Computed values

Q: What does r2SCAN+rVV10 give for Na2Pb2O3 (sodium lead oxide) (C2/m)?
A: The unit-cell volume is 244.7 Å³, the number of formula units Z is 2 and the volume per atom is 17.48 Å³.

Q: What does rev-vdW-DF2 give for CsO8S2Sb (P-3)?
A: The cell volume (Z = 1) is 201.6 Å³.

Task: estimate the PBEsol+D3 result for InGaN2 (indium gallium nitride) (R3m).
Answer: unit-cell volume (hexagonal axes) 161.2 Å³ and number of formula units Z 3

Q: What does r2SCAN+U give for ZnCrO3 (zinc chromium oxide) (P-1)?
A: The cell volume (Z = 2) is 99.60 Å³ and the volume per atom is 9.960 Å³.

Q: What does r2SCAN give for 2H-AlCuO2?
A: The cell volume V (8 atoms) is 79.20 Å³ and the volume per atom is 9.900 Å³.

Q: What does r2SCAN give for AuAs2 (gold arsenide) (C2/c)?
A: The cell volume V is 262.4 Å³ and the number of atoms in the cell is 12.

Task: estimate the r2SCAN result for C5Si4Sn (Imm2).
Answer: unit cell volume 226.2 Å³, number of formula units Z 2 and volume per atom 11.31 Å³

Task: estimate the r2SCAN+rVV10 result for YPtSb (yttrium platinum antimonide) (F-43m).
Answer: unit cell volume (Z = 4) 282.3 Å³

Task: estimate the HSE06 result for Ag8SbP2 (C2/m).
Answer: conventional cell volume (22 atoms) 420.6 Å³ and volume per atom 19.12 Å³

Q: What does MS-B86bl give for SrPd2Si2 (strontium palladium silicide) (P4/nmm)?
A: The cell volume is 186.0 Å³ and the number of formula units Z is 2.

Q: What does PET-OMAD-S (machine-learned potential) give for YNi4B (P6/mmm)?
A: The conventional cell volume (12 atoms) is 143.8 Å³ and the volume per atom is 11.98 Å³.

Task: estimate the PBEsol+U result for CdMg4SSe4 (Imm2).
Answer: conventional cell volume 516.6 Å³ and number of atoms in the cell 20